r²SCAN predicts that the (100) surface of La3Ga5O12 (Ia-3d) has a specific surface energy of 1.29 J m⁻². r2SCAN+rVV10 predicts that the (101) surface of Ba2CdTe3 (Pnma) has a specific surface energy of 0.48 J m⁻².